Calculated properties

Task: estimate the r²SCAN result for Mn5B3 [I4/mcm].
Answer: zero-point lattice expansion ΔV/V 0.93 % of volume, mean atomic volume V_at (T = 300 K) 9.24 Å³ per atom, crystal density (300 K) 6.90 g/cm³, B_static 191 GPa, 0 K bulk modulus 180 GPa and 300 K bulk modulus 174 GPa